AgIr(SO4)2 [C2/m, no. 12]; r2SCAN; wavenumber of the most intense infrared band 914 cm^-1; band strength A of the most intense IR absorption 3517 km/mol; total infrared intensity 8825 km/mol; maximum polar-mode LO frequency ω_LO 1279 cm^-1
Sr2PtN2 [I4/mmm, no. 139]; r²SCAN and HSE06; wavenumber of the most intense infrared band 621 cm^-1; band strength A of the most intense IR absorption 2843 km/mol; total infrared intensity 4204 km/mol; maximum polar-mode LO frequency ω_LO 734 cm^-1